First-principles data

Formula & Symmetry & Functional & Magnetic moment [μB per formula unit] \\
\hline
ZnAlN & P3, no. 143 & r2SCAN & 0.00 \\
Sr$_2$InNbO$_6$ & Fm$\bar{3}$m, no. 225 & r²SCANh & 0.00 \\
Sc2MgC & P63/mmc & r2SCAN & 0.00 \\
Mn2FeB2 & P4/mbm & HISS & 8.21 \\
YAu2 & I4/mmm & r2SCAN & 0.00 \\
Zr$_2$H$_3$Se & P6$_3$/mmc, no. 194 & r2SCAN & 0.00 \\
Ag$_2$HgO$_2$ & I4/mmm, no. 139 & r²SCAN+rVV10 & 0.00 \\
Ga$_2$GeO$_5$ & C2/c, no. 15 & r2SCAN & 0.00 \\